Simulation summary

Hf3SnS8 [I-42m] by PBEsol -> unit cell volume (Z = 2) 480.6 Å³
monoclinic AlVTe2O8 [#14] by MS2 -> unit cell volume 623.5 Å³, number of atoms in the cell 48
tetragonal TaPd2 [#139] by HSE06 -> unit cell volume (Z = 2) 94.27 Å³
orthorhombic HfTi3Zr4N2 [#69] by PBEsol -> unit cell volume 657.2 Å³, number of formula units Z 4
tetragonal Rb2Ca2BiAs [#99] by r²SCAN+rVV10 -> unit cell volume (Z = 1) 228.8 Å³
orthorhombic gold monobromide [#67] by vdW-DF-cx -> unit cell volume 219.8 Å³, number of formula units Z 4
monoclinic PbCu2SiSe2Te2 [#5] by r²SCAN+rVV10 -> unit cell volume (16 atoms) 400.6 Å³
ScGaN2 [P4/mmm] by PET-OMAD-S (machine-learned potential) -> unit cell volume 41.75 Å³, number of formula units Z 1
orthorhombic Hf2P3 [#63] by MS-PBEl -> unit cell volume 355.9 Å³, number of atoms in the cell 20, volume per atom 17.79 Å³
LaAlS3 [P21/c] by r2SCAN -> unit cell volume 475.0 Å³, number of formula units Z 4
monoclinic Sn4GeS5Se5 [#8] by rVV10 -> unit cell volume (30 atoms) 739.0 Å³
WC-type ruthenium monoboride by PET-OMAD-S (machine-learned potential) -> unit cell volume 19.81 Å³, number of atoms in the cell 2